Simulation summary

r2SCAN predicts that a neutral Ru antisite on the Ni site in Ga4NiRuY2 (Amm2) (32-atom cell) has a mean radial shift ⟨Δr⟩ of the defect's first neighbours (negative if inward) of 0.060 Å and a maximum host-atom displacement Δr_max of 0.118 Å. HSE06 predicts that a neutral S antisite on the Sn site in SnBa3S4 (Pmm2) (32-atom cell) has a mean radial shift ⟨Δr⟩ of the defect's first neighbours (negative if inward) of 0.825 Å and a maximum host-atom displacement Δr_max of 1.833 Å. r2SCAN gives a neutral Ni-site vacancy (site 3 of 4) in Ga2ZnNi9 (P4/mmm) (48-atom cell) a mean radial shift ⟨Δr⟩ of the defect's first neighbours (negative if inward) of -0.026 Å and a maximum host-atom displacement Δr_max of 0.041 Å. r²SCAN+rVV10 gives a neutral As-site vacancy (4-fold site) in FeAs2O (Pmc21) (32-atom cell) a mean radial shift ⟨Δr⟩ of the defect's first neighbours (negative if inward) of 0.344 Å and a maximum host-atom displacement Δr_max of 0.858 Å. r2SCAN predicts that a neutral Au-on-Pt antisite in Pt2PdAu9 (P4/mmm) (24-atom cell) has a mean radial shift ⟨Δr⟩ of the defect's first neighbours (negative if inward) of 0.015 Å and a maximum host-atom displacement Δr_max of 0.028 Å. r²SCAN+D3(BJ) gives a neutral Sn vacancy (next to 2 S and 4 Se) in Sn2SSe3 (Pmn21) (24-atom cell) a mean radial shift ⟨Δr⟩ of the defect's first neighbours (negative if inward) of -0.353 Å and a maximum host-atom displacement Δr_max of 2.162 Å. r2SCAN gives a neutral Ti antisite on the vanadium site (site 3 of 3) in V3TiO6 (R3m) (30-atom cell) (remark: doubtful) a mean radial shift ⟨Δr⟩ of the defect's first neighbours (negative if inward) of 0.025 Å and a maximum host-atom displacement Δr_max of 0.296 Å. r2SCAN gives a neutral O-site vacancy in PtRb3O4 (I4/mmm) (32-atom cell) a mean radial shift ⟨Δr⟩ of the defect's first neighbours (negative if inward) of 0.372 Å and a maximum host-atom displacement Δr_max of 0.542 Å. r2SCAN predicts that a neutral Mg antisite on the Cd site in CdMg3CsAs3 (Pmm2) (32-atom cell) has a mean radial shift ⟨Δr⟩ of the defect's first neighbours (negative if inward) of -0.018 Å and a maximum host-atom displacement Δr_max of 0.101 Å. r2SCAN predicts that a neutral Ti antisite on the Au site (site 2 of 5) in Au9Ti (C2/m) (30-atom cell) has a mean radial shift ⟨Δr⟩ of the defect's first neighbours (negative if inward) of -0.043 Å and a maximum host-atom displacement Δr_max of 0.101 Å. HSE06 predicts that a neutral La antisite on the Lu site (site 1 of 2) in LuLa3O6 (R-3) (40-atom cell) has a mean radial shift ⟨Δr⟩ of the defect's first neighbours (negative if inward) of 0.137 Å and a maximum host-atom displacement Δr_max of 0.156 Å. r2SCAN gives a neutral Ga antisite on the Mo site in GaMoO4 (I41md) (36-atom cell) a mean radial shift ⟨Δr⟩ of the defect's first neighbours (negative if inward) of 0.025 Å and a maximum host-atom displacement Δr_max of 0.182 Å. r2SCAN gives a neutral Zr-site vacancy (site 4 of 4) in Zr7C2N5 (C2/m) (42-atom cell) a mean radial shift ⟨Δr⟩ of the defect's first neighbours (negative if inward) of 0.127 Å and a maximum host-atom displacement Δr_max of 0.128 Å. PBEsol predicts that a neutral Hg-on-Te antisite (site 4 of 6) in Cd3HgZn2Te6 (P3m1) (36-atom cell) has a mean radial shift ⟨Δr⟩ of the defect's first neighbours (negative if inward) of 0.020 Å and a maximum host-atom displacement Δr_max of 0.231 Å. r2SCAN gives a neutral Se antisite on the Ga site in GaY4TeSe2 (P2/m) (32-atom cell) a mean radial shift ⟨Δr⟩ of the defect's first neighbours (negative if inward) of 0.104 Å and a maximum host-atom displacement Δr_max of 0.163 Å. r²SCAN+rVV10 predicts that a neutral Zr antisite on the Hf site (next to 3 S and 3 Se) in ZrHf2S2Se4 (P3m1) (36-atom cell) has a mean radial shift ⟨Δr⟩ of the defect's first neighbours (negative if inward) of 0.022 Å and a maximum host-atom displacement Δr_max of 0.031 Å. r2SCAN gives a neutral As-site vacancy (site 2 of 3) in Ga8P3As5 (P2) (32-atom cell) a mean radial shift ⟨Δr⟩ of the defect's first neighbours (negative if inward) of -0.216 Å and a maximum host-atom displacement Δr_max of 0.733 Å. r2SCAN predicts that a neutral Co-site vacancy (14-fold site) in Al3Co4Ti2 (P-3m1) (36-atom cell) (remark: doubtful: the cell's symmetry or starting geometry may have kept it from a lower structure) has a mean radial shift ⟨Δr⟩ of the defect's first neighbours (negative if inward) of -0.099 Å and a maximum host-atom displacement Δr_max of 1.157 Å. r2SCAN predicts that a neutral La antisite on the K site (site 2 of 2) in LaK2RbI6 (R3) (30-atom cell) has a mean radial shift ⟨Δr⟩ of the defect's first neighbours (negative if inward) of -0.244 Å and a maximum host-atom displacement Δr_max of 0.420 Å. PBEsol predicts that a neutral Ti-site vacancy in SnRhMnTi (F-43m) (32-atom cell) has a mean radial shift ⟨Δr⟩ of the defect's first neighbours (negative if inward) of 0.008 Å and a maximum host-atom displacement Δr_max of 0.044 Å. r2SCAN gives a neutral As-on-Ga antisite (site 1 of 2) in InGaAs2 (Pmm2) (24-atom cell) a mean radial shift ⟨Δr⟩ of the defect's first neighbours (negative if inward) of 0.118 Å and a maximum host-atom displacement Δr_max of 0.157 Å. r2SCAN predicts that a neutral Mo-site vacancy in MoW3C4 (P-6m2) (32-atom cell) has a mean radial shift ⟨Δr⟩ of the defect's first neighbours (negative if inward) of 0.089 Å and a maximum host-atom displacement Δr_max of 0.099 Å.